Calculated properties

Task: estimate the r2SCAN+rVV10 result for Cs6WP4 [P63mc].
Answer: unit cell volume 852.3 Å³ and number of formula units Z 2

Q: What does r2SCAN give for ZrIrZn5 [P4/mmm]?
A: The unit-cell volume (Z = 1) is 116.5 Å³.

Q: What does r2SCAN give for cubic Ba2HfIrO6 [Fm-3m, #225]?
A: The unit cell volume is 547.2 Å³ and the number of formula units Z is 4.

Q: What does r2SCAN+U+rVV10 give for wolframite NiWO4?
A: The volume of the conventional unit cell (Z = 2) is 127.3 Å³ and the volume per atom is 10.61 Å³.

Q: What does MACE-MPA-0+D3(BJ) (machine-learned potential) give for tetragonal MgGeO3 [P4mm, #99]?
A: The unit-cell volume is 56.23 Å³ and the number of formula units Z is 1.

Q: What does HSE06 give for trigonal Ag2HfF6 [P-3m1, #164]?
A: The unit cell volume (9 atoms) is 141.2 Å³.

Task: estimate the PBEsol result for orthorhombic Ru7Pt3 [Amm2, #38].
Answer: cell volume 276.3 Å³ and number of formula units Z 2

Q: What does LDA give for MoAl2 [Cmmm]?
A: The conventional cell volume (12 atoms) is 175.8 Å³.

Task: estimate the r2SCAN result for tetragonal Rb2TlScCl6 [P4/mmm, #123].
Answer: unit cell volume 332.7 Å³, number of atoms in the cell 10 and volume per atom 33.27 Å³

Task: estimate the HSE06 result for tetragonal Cu3AuIn8 [P422, #89].
Answer: volume of the unit cell (12 atoms) 247.0 Å³

Q: What does r2SCAN give for Er7Ru2Po2 [Imm2]?
A: The cell volume is 587.0 Å³ and the number of formula units Z is 2.

Q: What does HSE06 give for Al4Se3S2 [C2/m]?
A: The cell volume is 351.1 Å³ and the number of atoms in the cell is 18.

Task: estimate the HSE06 result for tetragonal RbF2 [I4/mmm, #139].
Answer: unit-cell volume (12 atoms) 269.6 Å³

Q: What does HSE06 give for Sr2MgAl [R3m]?
A: The cell volume (hexagonal axes, 12 atoms) is 476.6 Å³.

Task: estimate the optB88-vdW result for zincite (ZnO).
Answer: unit cell volume 48.64 Å³ and number of atoms in the cell 4

Task: estimate the PBEsol result for Cd2HgSe3 [Imm2].
Answer: volume of the conventional unit cell 342.5 Å³ and number of formula units Z 2

Q: What does PBEsol give for monoclinic ordered Si0.75Ge0.25 [C2, #5]?
A: The conventional cell volume (24 atoms) is 441.3 Å³ and the volume per atom is 18.39 Å³.

Q: What does r2SCAN+rVV10 give for Hg3ZnS3Te [Pm]?
A: The unit cell volume is 208.4 Å³ and the number of atoms in the cell is 8.

Q: What does r2SCAN give for tetragonal Co8Ge [I4/mmm, #139]?
A: The cell volume V is 200.7 Å³, the number of formula units Z is 2 and the volume per atom is 11.15 Å³.

Task: estimate the r2SCAN result for tetragonal Ir2AgP2Br [I4/mmm, #139].
Answer: unit cell volume (Z = 2) 239.3 Å³

Q: What does PBE+U give for orthorhombic NiTi2O5 [Cmcm, #63]?
A: The unit cell volume (32 atoms) is 371.5 Å³.

Q: What does PBE give for Pb3Cd3Se2STe3 [Cm]?
A: The cell volume V (24 atoms) is 689.6 Å³.

Q: What does r2SCAN give for orthorhombic Ba2Y2S5 [Pnma, #62]?
A: The unit-cell volume is 1104 Å³ and the number of atoms in the cell is 36.

Q: What does r2SCAN give for monoclinic Cd2BeZnS2Se2 [Pm, #6]?
A: The volume of the conventional unit cell (Z = 1) is 179.4 Å³.

Task: estimate the r2SCAN result for Zr3AlC2 MAX phase.
Answer: cell volume V (12 atoms) 192.1 Å³ and volume per atom 16.01 Å³

Q: What does PBEsol give for Mg4SeTe3 [P-4m2]?
A: The unit-cell volume is 251.1 Å³ and the number of atoms in the cell is 8.

Task: estimate the r2SCAN+rVV10 result for monoclinic RbGeSbTe3 [P2_1/m, #11].
Answer: cell volume V (12 atoms) 431.9 Å³

Q: What does r2SCAN+D4 give for trigonal YTh2 [P-3m1, #164]?
A: The unit cell volume is 96.45 Å³ and the number of formula units Z is 1.

Task: estimate the optB88-vdW result for tetragonal YMnSi [P4/nmm, #129].
Answer: volume of the unit cell (6 atoms) 109.1 Å³ and volume per atom 18.19 Å³

Task: estimate the SOGGA result for cubic ZrAu2Zn [Fm-3m, #225].
Answer: cell volume V 274.9 Å³ and number of atoms in the cell 16

Task: estimate the PBEsol result for cubic NiAuCuIn [F-43m, #216].
Answer: unit cell volume 232.3 Å³ and number of formula units Z 4

Task: estimate the HSE06 result for SrCdO2 [R-3m].
Answer: unit cell volume (hexagonal axes, Z = 3) 177.8 Å³ and volume per atom 14.82 Å³